compound  symmetry  system  functional  remark  emission bandwidth at 300 K for electron capture by a center of charge 0 [eV]
Ga2S3  Imm2  N_{S}, 4d site at (0, 0.33, 0.24)  r2SCAN with HSE06 band edges  further charges may be stable  0.47
CsGaSe3  P21/c  P on Se's site, site 4e at 0.05 0.68 0.86  r2SCAN+rVV10 with HSE06 band edges  -  0.59